Formula; Space group; Case; Functional; Remark; Result
C₆H₆IP; P2₁/m; -2.4% uniaxial strain along [010]; rVV10; -; conduction-band effective mass 1.17 m_0
Ni1 Si1 Te1; Pca2₁; at 300 K; r2SCAN; "metallic, and in good metals electrons carry most of the heat; the lattice part leaves out scattering by electrons, so may be too high"; "grain-interior phonon thermal conductivity parallel to a at 100 nm grain size 5.1 W/m-K; intragranular κ_lat along the b axis (grain size 100 nm) 3.7 W/m-K; lattice thermal conductivity along the c axis within a single 100 nm grain 6.2 W/m-K"